Compound  Symmetry  Theory  Result
Ta$_{3}$Cr$_{2}$  I4/mmm  r²SCAN  cell volume (Z = 2) 153.4 Å³
Ag$_{2}$BeSiO$_{4}$  Pca2$_{1}$  r²SCAN  cell volume 710.4 Å³; number of atoms in the cell 64; volume per atom 11.10 Å³
Ta$_{2}$CrSi$_{6}$  C222  WC  cell volume 245.6 Å³; number of formula units Z 2
CdHgZnTe$_{3}$  Imm2  Stillinger-Weber (force field)  cell volume (Z = 2) 382.8 Å³